Computed values

Q: What does PBE give for LiMnF<sub>3</sub> (Pnna, orthorhombic)?
A: The density is 3.31 g/cm³ and the cohesive energy is 4.35 eV/atom.

Q: What does PBE give for L21 Ru<sub>2</sub>NbAl?
A: The density is 9.04 g/cm³, the energy above competing phases is -232 meV/atom, the cohesive energy is 6.63 eV/atom and the states at Fermi level is 0.07 per eV per atom.